DFT results

GGA-PBEsol predicts that the (001) face of tetragonal Pd2RhV2 in I4/mmm (film 9.4 angstroms in thickness) has an E_vac − E_F of 4.48 eV.
r2SCAN+rVV10 gives triclinic C13H17NO2Se in P-1 an E above hull of 154 meV/atom, an E_coh of 4.68 eV/atom and a ρ_calc of 1.54 g cm⁻³.
PET-MAD-S 1.6 (machine-learned potential) predicts that CaMo2O5 in P21/m (-1.5% biaxial strain in the (100) plane) (remark: without LO-TO splitting) has a highest Γ-point phonon frequency of 810 cm-1.
MS-PBEl predicts that tetragonal In2AuBaSi in I4mm has a density of states within about 0.2 eV of the Fermi energy of 0.334 states/eV per atom.
r²SCAN predicts that the (20-1) surface of V3Se4 in C2/m (ending in Se over VSe) has an outward displacement of the outermost Se atoms relative to the slab centre of 0.04 Å.
r²SCAN gives Ag5BrCl5 in C2/m an ε_2 at 0.5 eV excluding the intraband (Drude) term of 8.5, an ε_2 at 0.75 eV excluding the intraband (Drude) term of 6.6, an ε_2 at 1 eV excluding the intraband (Drude) term of 1.9, an ε_2 at 1.25 eV excluding the intraband (Drude) term of 1.2, an ε_2 at 1.5 eV excluding the intraband (Drude) term of 0.32 and an ε_2 at 2 eV excluding the intraband (Drude) term of 0.08.
r²SCAN gives tetragonal Ir9Rh2Ni in P4/mmm a 3d-projected local density of states at the Fermi level per eV per nickel atom of 0.88, a 4d-projected local density of states at the Fermi level per eV per rhodium atom of 0.91 and a 5d-projected local density of states at the Fermi level per eV per iridium atom of 0.96.
PET-OMat-S (machine-learned potential) predicts that tetragonal NiRhPrGeSb in P4/nmm has a formation energy per atom of -0.78 eV/atom.
r²SCAN predicts that CuAu-ordered AlInAs2 in P-4m2 has a calculated Kane energy at the minimum direct band gap of 10.58 eV.
r²SCAN gives monoclinic Pt5Ni in C2/m an elastic stiffness constant C44 of 71.1 GPa, an elastic stiffness constant C55 of 100 GPa, an elastic stiffness constant C66 of 91.7 GPa, an elastic stiffness constant C15 of -7.7 GPa, an elastic stiffness constant C25 of 8.5 GPa and an elastic stiffness constant C35 of 4.3 GPa.
r²SCAN predicts that orthorhombic AlBa2Ge3 in Fmmm has a density of states at the Fermi level of 0.48 per eV per atom.
GGA-PBEsol predicts that K3TaS2Se2 in Fmm2 (remark: without LO-TO splitting) has a highest Γ-point phonon frequency of 425 cm-1.
r²SCAN gives the (100) surface of AuSn in Pnma (ending in Sn over Au) a scalar surface stress ½ Tr f (positive if tensile) of 0.7 N/m.
HSE predicts that the lithium–boron complex (Li_Ga–B_Ga) in GaN (remark: shallow levels aren't counted) has a lowest stable charge state of -2 e.
GGA-PBEsol gives tetragonal HgBeGeS4 in I-4 a wavenumber of the lowest-lying optical phonon at the Brillouin zone centre (negative if imaginary) of 61.65 cm-1, a relative permittivity ε_r (electronic contribution, averaged over directions) of 7.453 and a mean long-wavelength refractive index of 2.730.
r²SCAN gives monoclinic Rh3Te2 in P21/m an ε_2 at 0.5 eV excluding the intraband (Drude) term of 41, an ε_2 at 0.75 eV excluding the intraband (Drude) term of 36, an ε_2 at 1 eV excluding the intraband (Drude) term of 27, an ε_2 at 1.25 eV excluding the intraband (Drude) term of 32, an ε_2 at 1.5 eV excluding the intraband (Drude) term of 32 and an ε_2 at 2 eV excluding the intraband (Drude) term of 25.
HSE predicts that orthorhombic Tc2O7 in Pbca has a calculated minimum vertical gap between the valence and conduction bands of 3.99 eV and a calculated SOC-corrected band gap of 3.98 eV.
r²SCAN predicts that double perovskite WNiBa2O6 has a ρ_calc of 7.75 g cm⁻³ and an E_coh of 6.00 eV/atom.
r2SCAN shifted to the HSE06 gap gives trigonal Ru2HgO6 in P-31m a real part of the refractive index at 589 nm with the electric field perpendicular to c of 4.42 and a RI at 589 nm (along c) of 3.58.
r²SCAN predicts that monoclinic BiNa2IO6 in P21/c has a r2SCAN gap without SOC of 2.12 eV.
r2SCAN+rVV10 predicts that the (110) face of tetragonal ZnK2SiTe4 in I-42m has a surface energy per unit area of 0.31 J/m2.
HSE06 + spin-orbit coupling gives electrons in the conduction band of monoclinic Ta2BaN4 in Cc a Seebeck coefficient at 300 K and a carrier concentration of 1e+18 cm⁻³ of -631 uV/K, a Seebeck coefficient at 300 K and a carrier concentration of 1e+19 cm⁻³ of -434 uV/K, a Seebeck coefficient at 300 K and a carrier concentration of 1e+20 cm⁻³ of -248 uV/K and a Seebeck coefficient at 300 K and a carrier concentration of 1e+21 cm⁻³ of -103 uV/K.
r2SCAN+U gives monoclinic Na2Mn(SO4)2·2H2O in P21/c an avg. on-site spring constant k of Na of 42 N/m, an avg. on-site spring constant k of Mn of 142 N/m, an avg. on-site spring constant k of H of 251 N/m, an avg. on-site spring constant k of S of 1230 N/m and an avg. on-site spring constant k of O of 393 N/m.
r²SCAN gives orthorhombic Y4O4Se3 in Amm2 an electronic part of the relative permittivity (ε_el) of 7.73, an ε_ion of 15.6, a real part of the refractive index of 2.78, an optical anisotropy Δn of 1.416, a sub-bandgap reflectance of 0.222 and an electronic polarisability of 32.7 Å³ per formula unit.
r²SCAN predicts that CuAlTeS in Cc has an effective mass of electrons of 0.32 m₀.
r2SCAN shifted to the HSE06 gap predicts that monoclinic Pb3Se2O6Cl2 in C2/c has a refractive index at 589 nm at 30° to the c axis of 2.06, an index of refraction along b at a wavelength of 589 nm of 2.16 and a refractive index at 589 nm for light polarized at 35° to a of 2.21.
HSE gives Mn on Ge's site in amorphous GeO2 (mean over sites) (remark: this method failed its lab check; a learned potential made the glass) a defect U_eff, charge state 0 of 1.25 eV and a defect U_eff, charge state -1 of 1.90 eV.
r2SCAN+U predicts that rhombohedral Co2Ra2FrF9 in R3m has a magnetic moment per atom of 0.00 μ_B/atom.
r2SCAN+rVV10 predicts that NaGeN in P63mc has a ρ_calc of 4.35 g cm⁻³, an energy relative to competing phases of 52 meV/atom and an E_coh of 3.60 eV/atom.
r²SCAN gives tetragonal ZnNb2Hf in P4/mmm an intensity reflection coefficient at 450 nm of 57 %, an intensity reflection coefficient at 550 nm of 57 %, an intensity reflection coefficient at 633 nm of 60 % and an intensity reflection coefficient at 650 nm of 60 %.
r2SCAN+rVV10 gives monoclinic C12H8Cl2FeN4 in P21/c a magnetic moment per atom of 0.00 μ_B/atom.
HSE gives rhombohedral GdNa3Br3Cl3 in R3 a calculated band gap E_g of 5.53 eV.